Simulation summary

CdEuSi [P63mc] | r2SCAN | cell volume V 143.6 Å³ | number of formula units Z 2
AlPO4 [I-4] | SCAN | cell volume V 182.4 Å³ | number of formula units Z 2 | volume per atom 15.20 Å³
Pb2S [P63/mmc] | r²SCAN+rVV10 | cell volume V (Z = 2) 160.7 Å³ | volume per atom 26.78 Å³
cubic ruthenium diselenide | BEEF-vdW | cell volume V (12 atoms) 220.4 Å³
Ag7Cd8K2 [P-3] | PBEsol | cell volume V 440.1 Å³ | number of atoms in the cell 17 | volume per atom 25.89 Å³
Ba4O10Ti3 [Fmm2] | r2SCAN | cell volume V 952.7 Å³ | number of formula units Z 4
SrCu2O4 [I41/a] | HSE06 | cell volume V (Z = 4) 335.2 Å³
Co4FeGa2Mn [R3m] | r2SCAN | cell volume V (hexagonal axes) 552.2 Å³ | number of formula units Z 6
chalcopyrite AlGaN2 | PBEsol | cell volume V 174.6 Å³ | number of formula units Z 4
CuNaTe3Zr [Pnma] | r2SCAN | cell volume V 667.0 Å³ | number of formula units Z 4
B2 CoFe | vdW-DF | cell volume V 24.30 Å³ | number of atoms in the cell 2 | volume per atom 12.15 Å³
NO4Rb2Tl [Imm2] | r²SCAN+D3(BJ)-ATM | cell volume V 277.5 Å³ | number of atoms in the cell 16 | volume per atom 17.35 Å³
GePt2SiTi2 [P-4m2] | PBEsol | cell volume V 101.6 Å³ | number of formula units Z 1
MnAl2 [I4/mmm] | r2SCAN | cell volume V (Z = 2) 84.78 Å³
Bi2La4PSb [P2/m] | HSE06 | cell volume V (8 atoms) 269.6 Å³
MnP-type palladium monogermanide [Pnma] | LDA | cell volume V (8 atoms) 124.5 Å³
CdF2I2Tl2 [I4/mmm] | r²SCAN+rVV10 | cell volume V (Z = 2) 367.9 Å³
AlFe2V [Fm-3m] | r2SCAN | cell volume V 181.1 Å³ | number of formula units Z 4
Co2CuPd2PtSi6 [Pm] | MACE-MPA-0 (machine-learned potential) (remark: doubtful: the cells may differ in a second way, such as a distortion that only some of them made, so their differences needn't come from the stated change) | cell volume V (12 atoms) 172.8 Å³
AlNi2Si [P21] | r2SCAN | cell volume V (Z = 2) 91.68 Å³
Lu2NbO8Ta [P2] | MACE-MPA-0 (machine-learned potential) | cell volume V 145.1 Å³ | number of atoms in the cell 12 | volume per atom 12.09 Å³
Ge3Si13 [R3m] | r2SCAN | cell volume V (hexagonal axes, 48 atoms) 986.1 Å³ | volume per atom 20.54 Å³
uranium trisilicide (USi3) [Pm-3m] | r2SCAN | cell volume V 65.24 Å³ | number of formula units Z 1 | volume per atom 16.31 Å³
CdHg2MgS4 [Pm] | r2SCAN | cell volume V (8 atoms) 200.0 Å³ | volume per atom 25.00 Å³
Na3Pa2Se6Y [C2/m] | r²SCAN+rVV10 | cell volume V 614.6 Å³ | number of formula units Z 2 | volume per atom 25.61 Å³
Ge2N4Si [R3m] | PBE | cell volume V (hexagonal axes, 42 atoms) 404.2 Å³
AgNi2Cu3 [P6/mmm] | vdW-DF3-opt2 | cell volume V 77.56 Å³ | number of atoms in the cell 6 | volume per atom 12.93 Å³
TaVMn [Imma] | r2SCAN | cell volume V 170.8 Å³ | number of formula units Z 4
Ta2O5 [Pmm2] | MACE-MPA-0 (machine-learned potential) (remark: doubtful) | cell volume V 178.9 Å³ | number of atoms in the cell 14
AuRbTe2 [P63/mmc] | r2SCAN | cell volume V (8 atoms) 268.1 Å³
Cd2MgS3 [P-3m1] | r²SCAN+D4 | cell volume V 115.3 Å³ | number of formula units Z 1
CdMgO4Sn2 [Pm] | MACE-MPA-0 (machine-learned potential) | cell volume V (8 atoms) 131.7 Å³ | volume per atom 16.46 Å³